First-principles data

Task: estimate the r2SCAN shifted to the HSE06 gap result for NdS2 (space group P21/c).
Answer: refractive index at 589 nm (at 3° from a) 2.81, refractive index at 589 nm (along b) 3.06 and refractive index at 589 nm (nearly perpendicular to the ab plane) 3.33

Q: What does r2SCAN+U shifted to the HSE06 gap give for MgFe$_{11}$O$_{18}$ (space group P1, #1)?
A: The refractive index at 589 nm (at 44° from a) is 2.10, the refractive index at 589 nm (at 35° from b) is 2.25 and the refractive index at 589 nm (at 48° from c) is 2.37.

Task: estimate the r2SCAN shifted to the HSE06 gap result for Gd$_{2}$ZnPo$_{2}$O$_{6}$(SO$_{4}$)$_{2}$ (space group P$\bar{1}$, #2).
Answer: refractive index at 589 nm (at 27° from c) 1.85, refractive index at 589 nm (at 51° from a) 1.90 and refractive index at 589 nm (at 39° from a) 1.94

Q: What does r2SCAN shifted to the HSE06 gap give for Tb$_{2}$Cu(SO$_{4}$)$_{2}$(OH)$_{4}$ (space group P2$_{1}$/c, #14)?
A: The refractive index at 589 nm (at 34° from a) is 1.67, the refractive index at 589 nm (along b) is 1.69 and the refractive index at 589 nm (at 26° from c) is 1.70.

Task: estimate the r2SCAN shifted to the HSE06 gap result for SrNpO$_{2}$(SeO$_{3}$)$_{2}$ (space group P$\bar{1}$, #2).
Answer: refractive index at 589 nm (at 35° from c) 1.82, refractive index at 589 nm (at 37° from a) 1.89 and refractive index at 589 nm (at 23° from b) 1.91

Q: What does r2SCAN+rVV10 shifted to the HSE06 gap give for ZnIn$_{2}$Se$_{4}$ (space group R3m, #160)?
A: The refractive index at 589 nm (across c) is 3.13 and the refractive index at 589 nm (along c) is 3.70.

Q: What does r2SCAN+rVV10 shifted to the HSE06 gap give for bischofite (MgCl$_{2}$·6H$_{2}$O)?
A: The refractive index at 589 nm (along b) is 1.53, the refractive index at 589 nm (at 14° from c) is 1.55 and the refractive index at 589 nm (at 17° from a) is 1.56.
When it is measured, the refractive index is 1.495 (bischofite, at 589 nm).

Task: estimate the r2SCAN shifted to the HSE06 gap result for LuCrPoO$_{6}$ (space group P$\bar{3}$1c, #163).
Answer: refractive index at 589 nm (across c) 4.03 and refractive index at 589 nm (along c) 2.32

Q: What does r2SCAN shifted to the HSE06 gap give for CeCuS$_{2}$ (space group P2$_{1}$/c, #14)?
A: The refractive index at 589 nm (nearly perpendicular to the bc plane) is 2.99, the refractive index at 589 nm (along b) is 3.02 and the refractive index at 589 nm (at 3° from c) is 3.38.

Task: estimate the r2SCAN+rVV10 shifted to the HSE06 gap result for C$_{9}$H$_{14}$F$_{6}$N$_{3}$P (space group P$\bar{1}$, #2).
Answer: refractive index at 589 nm (at 14° from a) 1.54, refractive index at 589 nm (at 25° from b) 1.60 and refractive index at 589 nm (at 44° from c) 1.61

Q: What does r2SCAN+rVV10 shifted to the HSE06 gap give for CsZn2PuBr8 (space group R-3, no. 148)?
A: The refractive index at 589 nm (across c) is 1.82 and the refractive index at 589 nm (along c) is 1.84.

Q: What does r2SCAN shifted to the HSE06 gap give for LaHgO2Cl (space group P21/m)?
A: The refractive index at 589 nm (nearly perpendicular to the ab plane) is 2.00, the refractive index at 589 nm (along b) is 2.03 and the refractive index at 589 nm (at 6° from a) is 2.16.

Q: What does r2SCAN+rVV10 shifted to the HSE06 gap give for C15H11IO2S (space group P-1)?
A: The refractive index at 589 nm (at 19° from a) is 1.66, the refractive index at 589 nm (at 35° from b) is 1.98 and the refractive index at 589 nm (at 25° from c) is 2.34.

Task: estimate the r2SCAN shifted to the HSE06 gap result for KPuO$_{2}$ (space group P6$_{3}$/mmc, #194).
Answer: refractive index at 589 nm (across c) 3.07 and refractive index at 589 nm (along c) 2.12

Q: What does r2SCAN+U shifted to the HSE06 gap give for Pb$_{2}$CrUO$_{6}$ (space group C2/m, #12)?
A: The refractive index at 589 nm (at 20° from b) is 2.53, the refractive index at 589 nm (at 20° from c) is 2.54 and the refractive index at 589 nm (perpendicular to the bc plane) is 2.59.

Q: What does r2SCAN shifted to the HSE06 gap give for La$_{3}$GdCu$_{2}$O$_{8}$ (space group P4mm, #99)?
A: The refractive index at 589 nm (across c) is 2.64 and the refractive index at 589 nm (along c) is 2.02.

Q: What does r2SCAN+U+rVV10 shifted to the HSE06 gap give for CsNaMoBr$_{6}$ (space group P312, #149)?
A: The refractive index at 589 nm (across c) is 1.97 and the refractive index at 589 nm (along c) is 2.17.

Q: What does r2SCAN shifted to the HSE06 gap with spin–orbit coupling give for Li$_{2}$CaCeTe$_{4}$ (space group P2/m, #10)?
A: The refractive index at 589 nm (along b) is 3.44, the refractive index at 589 nm (at 49° from c) is 3.41 and the refractive index at 589 nm (at 29° from a) is 3.80.

Task: estimate the r2SCAN shifted to the HSE06 gap result for RbEuPO$_{4}$ (space group Pnma, #62).
Answer: refractive index at 589 nm (along a) 1.72, refractive index at 589 nm (along b) 1.71 and refractive index at 589 nm (along c) 1.71

Task: estimate the r2SCAN shifted to the HSE06 gap result for CuCrZrS4 (space group P2/m).
Answer: refractive index at 589 nm (at 33° from a) 3.45, refractive index at 589 nm (at 31° from c) 3.87 and refractive index at 589 nm (along b) 4.46

Q: What does r2SCAN+rVV10 shifted to the HSE06 gap give for C$_{18}$H$_{24}$N$_{2}$O$_{4}$ (space group P$\bar{1}$, #2)?
A: The refractive index at 589 nm (at 62° from a) is 1.50, the refractive index at 589 nm (at 23° from c) is 1.77 and the refractive index at 589 nm (at 29° from b) is 1.79.

Q: What does r2SCAN+rVV10 shifted to the HSE06 gap give for La$_{2}$SiO$_{4}$I$_{2}$ (space group P$\bar{1}$, #2)?
A: The refractive index at 589 nm (at 54° from c) is 1.99, the refractive index at 589 nm (at 34° from b) is 2.03 and the refractive index at 589 nm (along a) is 2.04.

Task: estimate the r2SCAN shifted to the HSE06 gap result for Zn$_{3}$BeS$_{4}$ (space group I$\bar{4}$2m, #121).
Answer: refractive index at 589 nm (across c) 2.36 and refractive index at 589 nm (along c) 2.35

Task: estimate the r2SCAN+rVV10 shifted to the HSE06 gap result for KMgAlBr$_{6}$ (space group P$\bar{3}$1c, #163).
Answer: refractive index at 589 nm (across c) 1.82 and refractive index at 589 nm (along c) 1.80